SrCuC [I4/mmm] by r2SCAN → volume of the conventional unit cell (Z = 4) 239.2 Å³, volume per atom 19.93 Å³